Computed values

| Formula | Symmetry | Functional | Result |
|---|---|---|---|
| Au$_6$In | No. 123 | SOGGA | heat of formation 0.03 eV/atom |
| Cu$_2$CdGeTeSe$_3$ | No. 8 | r²SCAN+rVV10 | computed band gap 0.12 eV |